First-principles data

At the r²SCAN level, the (100) surface of YBiF6 in Fm-3m (ending in F over YBiF4) shows an E − E_VBM of occupied surface states of 0.13 eV, a depth of empty surface states below the conduction band minimum of 0.56 eV and a mean in-plane tensile surface stress of 0.9 N/m.
According to r²SCAN+rVV10, the (110) surface of C12H16CaK2N12O16 in C2/m (ending in 2 H over 2 O) has an E − E_VBM of occupied surface states of 0.28 eV and a mean in-plane tensile surface stress of 0.2 N/m.
At the r²SCAN level, the (20-1) surface of Na2ZnB6O11 in C2/c (ending in half a plane of B over O) shows an E − E_VBM of occupied surface states of 1.42 eV and a mean in-plane tensile surface stress of 0.0 N/m.
According to r²SCAN, a zinc-blende GaN(110) slab in F-43m, no. 216 (GaN-terminated, with GaN beneath) has an E − E_VBM of occupied surface states of 0.17 eV and a mean in-plane tensile surface stress of -0.5 N/m.
According to r²SCAN, a triclinic Ca2BaGe3O9(01-1) slab in P-1, no. 2 (terminated by 2 O, with CaO beneath) has an E − E_VBM of occupied surface states of 0.15 eV and a mean in-plane tensile surface stress of 0.4 N/m.
At the r²SCAN+U level, a trigonal VSnMnF6(10-12) slab in P-31c, no. 163 (terminated by 2 F, with 2 F and MnV beneath) shows an E − E_VBM of occupied surface states of 0.26 eV and a mean in-plane tensile surface stress of 0.5 N/m.
At the r²SCAN level, the (001) surface of LaVO4 in P21/c (ending in O over 2 O) shows an E − E_VBM of occupied surface states of 0.31 eV and a mean in-plane tensile surface stress of 1.7 N/m.
According to r²SCAN, a tetragonal MoLa2O6(101) slab in I-42m, no. 121 (La-terminated, with O beneath) has an E − E_VBM of occupied surface states of 0.22 eV and a mean in-plane tensile surface stress of 1.9 N/m.
At the r²SCAN level, a monoclinic SiP2O7(001) slab in P2_1/c, no. 14 (O-terminated, with P beneath) shows an E − E_VBM of occupied surface states of 1.72 eV and a mean in-plane tensile surface stress of 2.0 N/m.
At the r²SCAN level, an α-ZrBa2F8(100) slab (Ba-terminated, with 2 F beneath) shows an E − E_VBM of occupied surface states of 0.21 eV and a mean in-plane tensile surface stress of 0.0 N/m.
At the r²SCAN level, a tetragonal AlAsO4(100) slab in I-4, no. 82 (O-terminated, with O and AlAs beneath) shows an E − E_VBM of occupied surface states of 1.72 eV and a mean in-plane tensile surface stress of 1.9 N/m.
At the r²SCAN level, an orthorhombic PrP3O9(010) slab in C222_1, no. 20 (terminated by 2 O, with 2 P beneath) (remark: 4f levels left out) shows an E − E_VBM of occupied surface states of 1.34 eV, a depth of empty surface states below the conduction band minimum of 0.15 eV and a mean in-plane tensile surface stress of 1.5 N/m.
At the r²SCAN level, a hexagonal RbMgCO3F(10-10) slab in P-62m, no. 189 (O-terminated, with Rb beneath) shows an E − E_VBM of occupied surface states of 0.83 eV, a depth of empty surface states below the conduction band minimum of 0.48 eV and a mean in-plane tensile surface stress of 0.6 N/m.